r²SCAN run on orthorhombic strontium gold silicide (Sr3Au4Si4) [Immm] finished: unscreened Drude ħω_p = 4.05 eV, minimum unscreened plasma energy over polarizations = 3.55 eV, first (lowest) plasmon energy = 13.03 eV, plasmonic quality factor −ε1/ε2 at 633 nm = 0.02, αs (opaque sample) = 44 %, visible light transmittance of a 10 nm film = 38 %